Formula & Space group & Theory & Result \\
\hline
La$_{5}$BiS$_{4}$ & C2/m & r²SCAN+rVV10 & states at the Fermi level per eV per atom of its element (La 5d) 0.75; states at the Fermi level per eV per atom of its element (La 4f) 0.17; states at the Fermi level per eV per atom of its element (Bi 6s) 0.002; states at the Fermi level per eV per atom of its element (Bi 6p) 0.14; states at the Fermi level per eV per atom of its element (S 3p) 0.058 \\
V$_{2}$Pd$_{9}$Au & P4/mmm & r2SCAN meta-GGA & states at the Fermi level per eV per atom of its element (V 3d) 1.65; states at the Fermi level per eV per atom of its element (Pd 4d) 0.69; states at the Fermi level per eV per atom of its element (Au 5d) 0.27 \\
MoCr$_{3}$B$_{4}$ & Imm2 & r2SCAN meta-GGA & states at the Fermi level per eV per atom of its element (Mo 4d) 0.37; states at the Fermi level per eV per atom of its element (Cr 3d) 0.74; states at the Fermi level per eV per atom of its element (B 2p) 0.059 \\
La2PdCu & Amm2 & r2SCAN meta-GGA & states at the Fermi level per eV per atom of its element (La 5d) 1.34; states at the Fermi level per eV per atom of its element (La 4f) 0.12; states at the Fermi level per eV per atom of its element (Pd 4d) 0.13; states at the Fermi level per eV per atom of its element (Cu 3d) 0.10 \\
SrMg$_{3}$Cu & Pm-3m & r2SCAN meta-GGA & states at the Fermi level per eV per atom of its element (Sr 4d) 1.08; states at the Fermi level per eV per atom of its element (Cu 3d) 0.051 \\
Ti$_{6}$Ge$_{2}$As & P-62m & r2SCAN meta-GGA & states at the Fermi level per eV per atom of its element (Ti 3d) 0.48; states at the Fermi level per eV per atom of its element (Ge 4s) 0.002; states at the Fermi level per eV per atom of its element (Ge 4p) 0.089; states at the Fermi level per eV per atom of its element (As 4s) 0.006; states at the Fermi level per eV per atom of its element (As 4p) 0.022 \\
Cr$_{3}$RhIr$_{2}$ & Imma & r2SCAN meta-GGA & states at the Fermi level per eV per atom of its element (Cr 3d) 1.07; states at the Fermi level per eV per atom of its element (Rh 4d) 0.69; states at the Fermi level per eV per atom of its element (Ir 5d) 0.78 \\
Dy4Ir7Ge6 & Im-3m & r2SCAN meta-GGA & states at the Fermi level per eV per atom of its element (Dy 5d) 0.35; states at the Fermi level per eV per atom of its element (Ir 5d) 0.35; states at the Fermi level per eV per atom of its element (Ge 4s) 0.008; states at the Fermi level per eV per atom of its element (Ge 4p) 0.12 \\